First-principles data

[r2SCAN+rVV10] Sc2NiSi2 (C2/m): net magnetic moment μ = 0.13 Bohr magnetons per atom